First-principles data

[r²SCAN] InZr4Mg (space group Cmmm) (remark: metallic, and in good metals electrons carry most of the heat): bulk over shear modulus = 2.56, longitudinal sound speed = 4.47 km/s, transverse sound speed = 2.27 km/s, mean sound speed = 2.54 km/s, Debye temperature = 267 K, minimum lattice thermal conductivity = 0.63 W/(m K)
[r²SCAN] AuNiTi (space group I4mm) (remark: metallic, and in good metals electrons carry most of the heat): bulk over shear modulus = 2.82, longitudinal sound speed = 4.80 km/s, transverse sound speed = 2.35 km/s, mean sound speed = 2.64 km/s, Debye temperature = 323 K, minimum lattice thermal conductivity = 0.89 W/(m K)
[r²SCAN] Na2Cs2B10O17 (space group C2/c): bulk over shear modulus = 1.48, longitudinal sound speed = 4.82 km/s, transverse sound speed = 2.88 km/s, mean sound speed = 3.18 km/s, Debye temperature = 411 K, minimum lattice thermal conductivity = 1.1 W/(m K)
[r²SCAN] Li4MoO5 (space group P-1): bulk over shear modulus = 1.53, longitudinal sound speed = 6.51 km/s, transverse sound speed = 3.85 km/s, mean sound speed = 4.27 km/s, Debye temperature = 616 K, minimum lattice thermal conductivity = 1.9 W/(m K)